Computed values

Q: What does r2SCAN give for Ac2Pt4Ge in P21/m?
A: The conventional cell volume is 312.8 Å³ and the number of formula units Z is 2.

Task: estimate the r2SCAN result for rubidium hexafluoroantimonate in R-3.
Answer: volume of the conventional unit cell (hexagonal axes, 24 atoms) 386.9 Å³